Within rSCAN, TaGe [P6₃/mmc, hexagonal] is found to have a unit cell volume (Z = 2) of 87.20 Å³.
Within EAM (force field), AuCu₃ [R-3m, rhombohedral] is found to have a unit cell volume (hexagonal axes) of 162.0 Å³, a number of atoms in the cell of 12 and a volume per atom of 13.50 Å³.
Within r2SCAN, PbSnSeS [C2, monoclinic] is found to have a unit cell volume (16 atoms) of 440.6 Å³.
Within r2SCAN, HoTm [P4/mmm, tetragonal] is found to have a unit cell volume of 61.16 Å³, a number of atoms in the cell of 2 and a volume per atom of 30.58 Å³.
rocksalt strontium oxide was studied in PET-OMat-S (machine-learned potential), where its unit-cell volume (8 atoms) equals 140.9 Å³.
Within r2SCAN, Sr₃CdB₈S₁₆ [P222, orthorhombic] is found to have a unit cell volume of 531.4 Å³ and a number of atoms in the cell of 28.
Cu₂B₂S₃Se [Pc, monoclinic] was studied in r2SCAN, where its cell volume equals 235.6 Å³ and its number of formula units Z equals 2.
WMo4S4Se6 [Cm] was studied in r²SCAN+D3(BJ), where its unit cell volume (30 atoms) equals 586.3 Å³.
Na2UO4 [Cmmm] was studied in PBEsol, where its unit-cell volume equals 227.3 Å³ and its number of formula units Z equals 2.
Within rVV10, ZrHfS3Te [P3m1] is found to have a unit cell volume (6 atoms) of 151.2 Å³.
Within r2SCAN, Rb₄GaI₅ [I4, tetragonal] is found to have a volume of the conventional unit cell (Z = 2) of 964.4 Å³ and a volume per atom of 48.22 Å³.
Within r2SCAN, YbBeSn [P63mc] is found to have a unit cell volume of 123.5 Å³, a number of formula units Z of 2 and a volume per atom of 20.58 Å³.